First-principles data

| formula | symmetry | method | result |
|---|---|---|---|
| Sr4SeTe3 | Cmmm | DFT-PBEsol | cell volume V (16 atoms) 551.3 Å³ |
| AlGa₄Ba₄Si₃ | I-42m, no. 121 | MACE-MPA-0 (machine-learned potential) | cell volume V (24 atoms) 664.8 Å³ |
| Sc2C | P63/mmc | DFT-r2SCAN | cell volume V (6 atoms) 108.2 Å³; volume per atom 18.03 Å³ |
| Al₄Y₃Ge₂ | P-62m, no. 189 | DFT-r2SCAN | cell volume V (9 atoms) 182.3 Å³; volume per atom 20.25 Å³ |
| Al5As2Sb3 | Imm2 | GAM | cell volume V 560.0 Å³; number of formula units Z 2 |
| NaRhSSe | R3m | N12 | cell volume V (hexagonal axes) 228.0 Å³; number of formula units Z 3 |
| Na2ZnSnS4 | I-42m | DFT-r2SCAN | cell volume V (16 atoms) 394.8 Å³; volume per atom 24.68 Å³ |
| Cd2Cl3Br | P-6m2 | PET-OMAD-S+D3(BJ) (machine-learned potential) | cell volume V 174.8 Å³; number of formula units Z 1 |
| Ga₂CaLi₃ | C2/m, no. 12 | DFT-r2SCAN | cell volume V 463.9 Å³; number of formula units Z 4; volume per atom 19.33 Å³ |
| Al₃B₃N₄As₂ | P3m1, no. 156 | PBE+D3(BJ) | cell volume V 151.7 Å³; number of formula units Z 1 |
| YAgS2 | P3m1 | SCAN | cell volume V (Z = 1) 92.69 Å³; volume per atom 23.17 Å³ |
| Os₄Zr₃Sc | Im-3m, no. 229 | DFT-PBEsol | cell volume V (Z = 2) 269.6 Å³; volume per atom 16.85 Å³ |
| CoGeTe | Pc | DFT-r2SCAN | cell volume V 217.2 Å³; number of atoms in the cell 12 |
| CdRb₂FCl₃ | Immm, no. 71 | DFT-PBEsol | cell volume V (14 atoms) 378.1 Å³ |
| C49 titanium disilicide | - | DFT-PBEsol | cell volume V 167.6 Å³; number of atoms in the cell 12 |
| Ni₄Pd₄Fe | C2/m, no. 12 | DFT-r2SCAN | cell volume V 231.0 Å³; number of formula units Z 2 |
| GaIn₂Zr | I4/mmm, no. 139 | PET-MAD-S 1.6 (machine-learned potential) | cell volume V 163.6 Å³; number of atoms in the cell 8 |
| Bi₃IrRh₂Zr₃ | P3m1, no. 156 | r2SCAN+rVV10 | cell volume V (Z = 1) 196.3 Å³ |
| CeTlTeS | R3m, no. 160 | r2SCAN+rVV10 | cell volume V (hexagonal axes) 386.3 Å³; number of formula units Z 3 |
| Al₅GaP₆ | P3m1, no. 156 | DFT-PBEsol | cell volume V 245.0 Å³; number of formula units Z 1 |
| Al₂Ru₃W | P4/mmm, no. 123 | optB88-vdW | cell volume V (6 atoms) 84.22 Å³ |
| Nb₂Ti₄C₃P₃ | C2/c, no. 15 | DFT-r2SCAN | cell volume V 620.2 Å³; number of atoms in the cell 48; volume per atom 12.92 Å³ |
| GeSi3 | Pmc21 | DFT-PBEsol | cell volume V 164.9 Å³; number of formula units Z 2 |
| RhSrAs | P6₃/mmc, no. 194 | DFT (LDA) | cell volume V 131.4 Å³; number of atoms in the cell 6 |